{"formula": "Ba2GdUO6", "sg": "C2/m, monoclinic", "xc": "r²SCAN+U", "unit cell volume (20 atoms) [Å³]": 335.8}
{"formula": "V5MoCr6", "sg": "Cmmm", "xc": "r2SCAN", "unit cell volume [Å³]": 310.1, "number of formula units Z": 2, "volume per atom [Å³]": 12.92}
{"formula": "CrRuP", "sg": "Pnma, orthorhombic", "xc": "r2SCAN", "unit cell volume (12 atoms) [Å³]": 160.6}
{"formula": "LaNiCu3Zn", "sg": "P-6m2", "xc": "r2SCAN", "unit cell volume [Å³]": 93.84, "number of formula units Z": 1}
{"formula": "CoPtNi2Si4", "sg": "Pm, monoclinic", "xc": "vdW-DF-cx", "unit cell volume (8 atoms) [Å³]": 102.0}
{"formula": "Sn3ZnO4", "sg": "C2/m, monoclinic", "xc": "LDA", "unit cell volume (32 atoms) [Å³]": 508.2}
{"formula": "cubic SrTiO3", "sg": "Pm-3m", "xc": "r²SCAN+U+rVV10", "unit cell volume (Z = 1) [Å³]": 59.35}
{"formula": "Rb5RhSO2", "sg": "P4/mmm, tetragonal", "xc": "PBEsol", "unit cell volume (Z = 1) [Å³]": 277.2}
{"formula": "SiGe5O12", "sg": "Cm", "xc": "rigid-ion Morse (force field)", "unit cell volume [Å³]": 516.7, "number of formula units Z": 2}
{"formula": "UO2Br2", "sg": "Cmmm, orthorhombic", "xc": "r²SCAN+rVV10", "unit cell volume [Å³]": 249.2, "number of atoms in the cell": 10}
{"formula": "TeO3", "sg": "Pnnm", "xc": "r²SCAN+D3(BJ)", "remark": "doubtful", "unit cell volume (Z = 4) [Å³]": 187.0}
{"formula": "Zr2WO7", "sg": "C2/m, monoclinic", "xc": "r²SCAN+rVV10", "unit cell volume (Z = 6) [Å³]": 861.6}